First-principles data

| crystal | space group | case | functional | result |
|---|---|---|---|---|
| BCd$_{2}$Pt$_{6}$ | Fm$\bar{3}$m, #225 | element: B | a learned potential, harmonic, at constant volume, without any electrons' part, on a structure that the potential relaxed and DFT didn't | harmonic heat capacity at 298 K by a learned potential 207.0 J/(mol K) |
| TiHfCr | Imma | - | PBEsol+DMFT | Sommerfeld coefficient γ 15.186 mJ/(mol K²) |
| HfVGe | P4/nmm | - | PBEsol+DMFT | Sommerfeld coefficient γ 3.342 mJ/(mol K²) |
| La2TiZnBi2O2 | P-4m2 | - | PBEsol+DMFT | Sommerfeld coefficient γ 16.840 mJ/(mol K²) |
| AgAu$_{4}$Ca$_{3}$ | P4/mmm, #123 | - | r2SCAN | E$_{hull}$ 67 meV/atom; crystal binding energy relative to isolated atoms 3.51 eV per atom; density of states at the Fermi energy 0.38 per eV per atom; Sommerfeld parameter γ from the bare DOS at E$_{F}$ 7.12 mJ/(mol K²); density 9.63 g/cm^3; ΔE$_{f}$ with SOC -0.645 eV per atom |
| GaSc$_{2}$ | P6$_{3}$/mmc, #194 | - | r2SCAN | E$_{hull}$ 0.0 meV/atom; crystal binding energy relative to isolated atoms 4.17 eV per atom; density of states at the Fermi energy 0.82 per eV per atom; Sommerfeld parameter γ from the bare DOS at E$_{F}$ 5.76 mJ/(mol K²); density 4.35 g/cm^3 |
| Fe$_{10}$HfY | Pmmm, #47 | - | r2SCAN | E$_{hull}$ 73 meV/atom; crystal binding energy relative to isolated atoms 4.76 eV per atom; density of states at the Fermi energy 0.53 per eV per atom; Sommerfeld parameter γ from the bare DOS at E$_{F}$ 14.9 mJ/(mol K²); density 8.00 g/cm^3; ΔE$_{f}$ with SOC 0.000 eV per atom |
| Al$_{2}$Fe$_{3}$Ge | P4/mmm, #123 | - | PBEsol+DMFT | Sommerfeld coefficient γ 25.704 mJ/(mol K²) |
| CrIr3 | Pm-3m | +1.5% uniaxial strain along [111] | PBEsol+DMFT | Sommerfeld coefficient γ 18.632 mJ/(mol K²) |
| Co$_{2}$O$_{3}$Te | C2/c, #15 | - | r²SCAN+U | phonon contribution to the entropy (T = 50 K) 16.2 J/(mol K); phonon contribution to the entropy (T = 100 K) 46.8 J/(mol K); phonon contribution to the entropy (T = 200 K) 103.8 J/(mol K); phonon contribution to the entropy (T = 298 K) 149.4 J/(mol K); phonon contribution to the entropy (T = 600 K) 243.0 J/(mol K); phonon contribution to the entropy (T = 1000 K) 316.8 J/(mol K) |
| Cl$_{3}$RbSr | Pnma, #62 | - | r²SCAN+rVV10 | C$_{v}$(50 K) 62.0 J/(mol K); C$_{v}$(100 K) 97.0 J/(mol K); C$_{v}$(200 K) 116.0 J/(mol K); C$_{v}$(298 K) 120.5 J/(mol K); C$_{v}$(600 K) 123.5 J/(mol K); C$_{v}$(1000 K) 124.5 J/(mol K) |
| Ag$_{2}$Ge$_{4}$Pd$_{2}$Sr$_{3}$ | Immm, #71 | - | r2SCAN | E$_{hull}$ 28 meV/atom; crystal binding energy relative to isolated atoms 3.77 eV per atom; density of states at the Fermi energy 0.48 per eV per atom; Sommerfeld parameter γ from the bare DOS at E$_{F}$ 12.4 mJ/(mol K²); density 6.44 g/cm^3 |
| Y2Cu2MgS5 | Cmcm | - | PET-MAD, harmonic, at constant volume, on a structure that the potential relaxed and DFT didn't | harmonic heat capacity at 298 K by a learned potential 229 J/(mol K) |
| KO$_{12}$P$_{4}$Sm | C2/c, #15 | - | r2SCAN | C$_{v}$(50 K) 56 J/(mol K); C$_{v}$(100 K) 130 J/(mol K); C$_{v}$(200 K) 227 J/(mol K); C$_{v}$(298 K) 288 J/(mol K); C$_{v}$(600 K) 382 J/(mol K); C$_{v}$(1000 K) 421 J/(mol K) |
| Ca$_{3}$S$_{2}$Se | P$\bar{3}$m1, #164 | - | r2SCAN | phonon contribution to the entropy (T = 50 K) 10.8 J/(mol K); phonon contribution to the entropy (T = 100 K) 51.0 J/(mol K); phonon contribution to the entropy (T = 200 K) 127.2 J/(mol K); phonon contribution to the entropy (T = 298 K) 181.2 J/(mol K); phonon contribution to the entropy (T = 600 K) 282.0 J/(mol K); phonon contribution to the entropy (T = 1000 K) 357.6 J/(mol K) |
| CaCrLaO$_{6}$Ti | Pc, #7 | - | r²SCAN+U, quasi-harmonic to first order, at constant pressure, with the electrons' part, if any | isobaric heat capacity Cp at 300 K from r2SCAN with a Hubbard U correction 198 J/(mol K) |
| Hf2Co2Sn | P4/mbm | - | r2SCAN | E$_{hull}$ 33 meV/atom; crystal binding energy relative to isolated atoms 5.46 eV per atom; density of states at the Fermi energy 0.24 per eV per atom; Sommerfeld parameter γ from the bare DOS at E$_{F}$ 2.80 mJ/(mol K²); density 11.65 g/cm^3; ΔE$_{f}$ with SOC -0.377 eV per atom |
| InN$_{4}$Sc$_{2}$Y | P2/m, #10 | - | PET-OMAD-S (machine-learned potential) | min. optical phonon freq. at Γ (imag. as negative) 116.5 cm^-1; average linear CTE at 300 K 9.425 ×10⁻⁶ K⁻¹; average Grüneisen parameter at 300 K 1.882; heat capacity at 300 K under constant pressure 163.52 J/(mol K); entropy S at T = 298.15 K 156.96 J/(mol K) |
| Cu$_{3}$Ga$_{4}$La$_{2}$Ru | P$\bar{4}$m2, #115 | - | r2SCAN | E$_{hull}$ 27 meV/atom; crystal binding energy relative to isolated atoms 4.20 eV per atom; density of states at the Fermi energy 0.51 per eV per atom; Sommerfeld parameter γ from the bare DOS at E$_{F}$ 12.0 mJ/(mol K²); density 7.68 g/cm^3 |
| OSc$_{3}$Sn | P4/mbm, #127 | temperature: 300 | PET-MAD, anharmonic (SCPH), at 300 K, on a structure that the potential relaxed and DFT didn't | volume at 300 K from SCPH with a machine-learned potential 17.63 A^3/atom; vibrational entropy at 300 K by SCPH in a learned potential 140.0 J/(mol K) |
| ScTi5Co6 | Immm | - | r2SCAN | E$_{hull}$ 12 meV/atom; crystal binding energy relative to isolated atoms 5.04 eV per atom; density of states at the Fermi energy 0.50 per eV per atom; Sommerfeld parameter γ from the bare DOS at E$_{F}$ 14.3 mJ/(mol K²); density 6.44 g/cm^3 |
| Au$_{7}$Sb | C2/m, #12 | - | r2SCAN | E$_{hull}$ 71 meV/atom; crystal binding energy relative to isolated atoms 3.25 eV per atom; density of states at the Fermi energy 0.28 per eV per atom; Sommerfeld parameter γ from the bare DOS at E$_{F}$ 5.20 mJ/(mol K²); density 16.81 g/cm^3; ΔE$_{f}$ with SOC 0.068 eV per atom |
| Au$_{5}$Mg$_{4}$Sn | P4/mmm, #123 | - | r2SCAN | E$_{hull}$ 50 meV/atom; crystal binding energy relative to isolated atoms 3.20 eV per atom; density of states at the Fermi energy 0.27 per eV per atom; Sommerfeld parameter γ from the bare DOS at E$_{F}$ 6.3 mJ/(mol K²); density 10.89 g/cm^3; ΔE$_{f}$ with SOC -0.480 eV per atom |
| Al$_{2}$PdSe$_{4}$ | P$\bar{4}$2m, #111 | - | PBEsol+DMFT | Sommerfeld coefficient γ 14.441 mJ/(mol K²) |